HSE06 run on ilmenite-type magnesium titanate finished: unit cell volume (hexagonal axes) = 305.4 Å³, number of formula units Z = 6, volume per atom = 10.18 Å³
LDA run on zirconium silicate [F-43m, #216] finished: unit cell volume (24 atoms) = 548.8 Å³
HSE06 run on MgGaAlSe₃Te [P1, #1] finished: unit cell volume = 192.1 Å³, number of atoms in the cell = 7, volume per atom = 27.44 Å³
r2SCAN run on Hf2Ta4Rh5Ir2Sb7 [C2] finished: unit cell volume (Z = 2) = 829.2 Å³